Cu12ZnAl2GeS16 (space group I-42m) by DFT (r2SCAN) -> polarization contrast in reflectance at 555 nm 0 points